r2SCAN predicts that davidlloydite (Zn3(AsO4)2·4H2O) has a shear elastic modulus of 25.2 GPa, an elastic modulus of 65.2 GPa, a Poisson ratio of 0.30, a D_calc of 3.73 g/cm3, a bulk modulus −V(∂P/∂V) of 48.5 GPa and a universal anisotropy index A^U of 0.96.

r2SCAN+rVV10 predicts that VSb3O6(SO4)4 (P1, #1) has a shear elastic modulus of 42 GPa and an elastic modulus of 96 GPa.

r2SCAN gives Mn3Ge7 (Im-3m, #229) a shear elastic modulus of 23 GPa and an elastic modulus of 64 GPa.

r2SCAN predicts that La2CuScS5 (Pnma) has a shear elastic modulus of 40.2 GPa, an elastic modulus of 104 GPa, a Poisson ratio of 0.29, a D_calc of 4.74 g/cm3, a bulk modulus −V(∂P/∂V) of 82.2 GPa and a universal anisotropy index A^U of 0.26.

r2SCAN+rVV10 gives Ca7LaN3 (P3m1, #156) a shear elastic modulus of 11.9 GPa, an elastic modulus of 32.2 GPa, a Poisson ratio of 0.35, a D_calc of 2.62 g/cm3, a bulk modulus −V(∂P/∂V) of 36.3 GPa and a universal anisotropy index A^U of 12.

r2SCAN predicts that Dy2CoGe2 (C2/m) has a shear elastic modulus of 60.8 GPa, an elastic modulus of 151 GPa, a Poisson ratio of 0.24, a D_calc of 8.96 g/cm3, a bulk modulus −V(∂P/∂V) of 96.4 GPa and a universal anisotropy index A^U of 0.11.

r2SCAN+U predicts that CrIr2V3O12 (Imm2) has a shear elastic modulus of 55 GPa and an elastic modulus of 141 GPa.

PBEsol predicts that Ni2TiIn (Fm-3m) has a shear elastic modulus of 51 GPa and an elastic modulus of 138 GPa.